Simulation summary

Calculations on Y2Mn2FeCoGe4 (C222, no. 21) with DFT-PBEsol (remark: another spin order may be lower) yield a magnetic moment per formula unit of 5.42 μB.
With DFT-PBE, we obtain for MnReNi4In2 (P4/mmm) (remark: another spin order may be lower) a net magnetic moment of 4.74 μB per formula unit.
With optB86b-vdW+SOC, we obtain for Ba2TiFeO6 (Fm-3m, no. 225) a total magnetic moment of 3.39 μB per formula unit.
With DFT-r2SCAN, we obtain for PtCoAl (C2/m, no. 12) (remark: another spin order may be lower) a magnetic moment of 1.33 μB/formula unit.
With DFT-r2SCAN, we obtain for CuFeS2 (I-4) a magnetic moment of 0.00 μB/formula unit.
Calculations on BaCu(TeO3)2 (C2/c, no. 15) with r2SCAN+U yield a total magnetic moment of 0.00 μB per formula unit.
Calculations on Zr8Co2RhCu (C222, no. 21) with DFT-r2SCAN yield a total magnetic moment of 0.00 μB per formula unit.
With r2SCAN+rVV10, we obtain for Na2AuSb (Cmcm, no. 63) a magnetic moment of 0.00 μB per formula unit.
Calculations on Li2CoGeO4 (Pc, no. 7) with DFT-r2SCAN yield a total magnetization of 0.00 μB per formula unit.
With DFT-r2SCAN, we obtain for A15 Nb3Si a magnetic moment of 0.00 μB per formula unit.
Calculations on Lu2NiSi3 (C222_1, no. 20) with DFT-r2SCAN yield a total magnetic moment of 0.00 μB/formula unit.
Calculations on D022 VPt3 with r2SCAN+D3 (remark: in its own antiferromagnetic order) yield a total magnetic moment per formula unit of 0.00 μB.
With DFT-r2SCAN, we obtain for Gd4BiSbC4 (P4/mmm, no. 123) (remark: another spin order may be lower) a net moment per formula unit of 27.97 μB.
Calculations on olivine-type Mg2SiS4 with DFT-r2SCAN yield a net moment per formula unit of 0.00 μB.
Calculations on IrCo3 (R-3m, no. 166) with DFT-PBEsol (remark: other calculations of this phase find no net moment) yield a total magnetic moment of 5.46 μB/formula unit.
Calculations on Ac2NiPdO6 (P2_1/c, no. 14) with r2SCAN+U yield a magnetic moment of 0.00 μB per formula unit.